Simulation summary

GdCoPb5 [P4/mmm], on the lattice of GdCoIn5
functional: GGA-PBEsol
density of states within about 0.2 eV of the Fermi level: 0.657 states/eV per atom
spin polarisation near the Fermi level: -6.67 %
largest spin moment on one atom: 6.892 μB

Y3PdIn2 [P-3m1]
functional: DFT-LDA
density of states within about 0.2 eV of the Fermi level: 0.849 states/eV per atom

MoTaC2 [P3m1]
functional: HSE
density of states within about 0.2 eV of the Fermi level: 0.335 states/eV per atom

CoAu3Cu2Sn6 intermetallic [No. 12], (100) facet, 19.4 Å film
functional: GGA-PBEsol
density of states within about 0.2 eV of the Fermi level: 0.479 states/eV per atom